* Ca2 H4 Ni1 (C2/c): r2SCAN energy spacing of the two uppermost valence bands 0.00 eV
* Ag1 O6 Sc1 Si2 (C2/c): r2SCAN energy spacing of the two uppermost valence bands 0.00 eV
* Cl6 K2 Na1 Sb1 (P21/c): r2SCAN+rVV10 energy spacing of the two uppermost valence bands 0.00 eV
* As1 Br2 I1 Zn3 (Pm): r2SCAN+rVV10 energy spacing of the two uppermost valence bands 0.22 eV
* RbBa(NH2)3 (C2/c): r2SCAN energy spacing of the two uppermost valence bands 0.00 eV
* C14H17NO3S (P21): r2SCAN+rVV10 energy spacing of the two uppermost valence bands 0.00 eV
* F1 P1 Si1 (P3m1): r2SCAN+rVV10 energy spacing of the two uppermost valence bands 0.00 eV
* Cs2 F5 Y1 (P4/mmm): r2SCAN energy spacing of the two uppermost valence bands 0.00 eV
* As1 Br3 Ca3 (Pm-3m): r2SCAN+rVV10 energy spacing of the two uppermost valence bands 0.00 eV
* RbCaScCl6 (P-31c): r2SCAN+rVV10 energy spacing of the two uppermost valence bands 0.00 eV
* Ac3 In1 O8 Rb4 (R-3m): r2SCAN energy spacing of the two uppermost valence bands 0.00 eV
* Ag7 Br1 Cl2 S2 (Imm2): r2SCAN energy spacing of the two uppermost valence bands 0.00 eV